Calculated properties

Task: estimate the PET-OMat-S (machine-learned potential) result for InGa3P2Sb2 [#119].
Answer: unit cell volume 858.2 Å³ and number of formula units Z 4

Task: estimate the r2SCAN+rVV10 result for K2Na(BF4)3 [P-3c1].
Answer: unit-cell volume (Z = 2) 503.3 Å³

Q: What does r²SCAN give for the lanthanum rhodium zinc carbide La2RhZnC [#123]?
A: The unit cell volume (Z = 1) is 111.2 Å³ and the volume per atom is 22.24 Å³.

Q: What does r²SCAN give for MgAg2Al intermetallic [#225]?
A: The volume of the conventional unit cell is 268.7 Å³ and the number of formula units Z is 4.

Q: What does GGA-PBE give for the aluminum gallium nitride AlGaN2 [#156]?
A: The unit-cell volume is 44.80 Å³ and the number of formula units Z is 1.

Q: What does r²SCAN give for the potassium cobalt sulfide K2Co3S4 [#72]?
A: The cell volume (Z = 4) is 773.6 Å³.

Q: What does PET-MAD-S 1.6 (machine-learned potential) give for Mg2SnGeN4 [#82]?
A: The unit-cell volume is 205.7 Å³ and the number of formula units Z is 2.

Task: estimate the PBE+U result for Ni3NF12 [#229].
Answer: conventional cell volume 437.1 Å³ and number of atoms in the cell 32

Q: What does HSE give for TiPdNiIn intermetallic [#216]?
A: The volume of the unit cell (16 atoms) is 243.7 Å³.

Task: estimate the GGA-PBEsol result for La4BiSe2S [Fmmm].
Answer: unit cell volume (64 atoms) 1834 Å³ and volume per atom 28.65 Å³

Task: estimate the MACE-MPA-0 (machine-learned potential) result for Hf2ZrSnO8 [P-42m].
Answer: conventional cell volume (Z = 1) 137.0 Å³ and volume per atom 11.42 Å³

Task: estimate the MACE-MPA-0 (machine-learned potential) result for LiCaSn2 intermetallic [#216].
Answer: volume of the unit cell (16 atoms) 432.0 Å³ and volume per atom 27.00 Å³